According to PBE, SnTiPb2O6 (P4/mmm) has a cell volume V of 132.7 Å³ and a number of formula units Z of 1.

According to r2SCAN, Sc3Ni2PdGa3 (P-62m) has a cell volume V (9 atoms) of 144.1 Å³.

At the r²SCAN+rVV10 level, InPd2Sr2 (C2/c) shows a cell volume V (Z = 4) of 504.6 Å³ and a volume per atom of 25.23 Å³.

At the SCAN level, SrEuTi2O6 (Fm-3m) shows a cell volume V (Z = 4) of 476.2 Å³.